Calculated properties

When K3Pb3Sn2SiH3 [P31m] is calculated with r2SCAN+rVV10, the unit cell volume (12 atoms) is 327.7 Å³ and the volume per atom is 27.31 Å³.